Simulation summary

Compound, Space group, Method, Remark, E_f [eV atom⁻¹], lab value
orthorhombic Mg3STe2, Imm2, HSE06, -, -1.19, -
tetragonal Fr2AmBr4, I4/mmm, r2SCAN+rVV10, -, -2.01, -
orthorhombic Sr3Au3Zn2, Cmcm, r²SCAN, -, -0.65, -
AlIn3Ga4P6Sb2, Pm, r²SCAN, -, -0.36, -
tetragonal TiNb2Pt, P4_2/mmc, MS1, doubtful: it includes the strain energy of another functional's geometry, -0.60, -
trigonal PbVSbO6, P312, r²SCAN, -, -1.85, -
γ′-tetrairon nitride, -, r²SCAN, -, -0.06, formation enthalpy -10.9 kJ/mol (298 K)
monoclinic Hf4SnSb7, Pm, r²SCAN, -, -0.45, -
double perovskite Ca2AlTaO6, -, PBE, -, -3.06, -
triclinic V2O3(OH)3, P-1, r2SCAN+U, -, -1.81, -
orthorhombic Li3AuI4, Pmn2_1, r2SCAN+rVV10, -, -0.97, -
orthorhombic Mg3HgS4, Cmmm, LDA, doubtful: it includes the strain energy of another functional's geometry, -1.19, -
TaRhPtPd, I-4m2, LDA, -, -0.61, -
monoclinic TlCoMnS3, P2_1/m, r²SCAN, -, -0.64, -
monoclinic Zn2Si2P3Bi, C2, r²SCAN, -, -0.18, -
triclinic C17H18O3, P-1, r2SCAN+rVV10, -, -0.16, -